Simulation summary

| Compound | Space group | Theory | Sizes of the largest moments within atomic spheres (Mn) [μB] |
|---|---|---|---|
| Cs2MnF4 | I4/mmm, no. 139 | hybrid DFT (HSE06) | 4.25 |